{"compound": "VIr3(110) [Pm-3m] on ZnSe2(110) [Pa-3]", "method": "r²SCAN+rVV10", "remark": "this method failed a lab check: work of separation", "separation work [J/m^2]": 2.94}
{"compound": "Fd-3m LaRu2(110) on R-3 ZnSnF6(01-12)", "method": "r²SCAN+rVV10", "remark": "this method failed a lab check: work of separation", "separation work [J/m^2]": 2.78}
{"compound": "YSi2(11-20) [P6/mmm] on BaO2H2(001) [P2_1/c]", "method": "r²SCAN+rVV10", "remark": "this method failed a lab check: work of separation", "separation work [J/m^2]": 1.00}
{"compound": "Gd2O3(110) [Ia-3] on Si3Ge(112) [P-4m2] [diamond structure (110)]", "method": "r²SCAN+rVV10", "separation work [J/m^2]": 2.03, "shortest interatomic distance across the interface [Å]": 1.70, "interface dipole barrier [eV]": -3.28}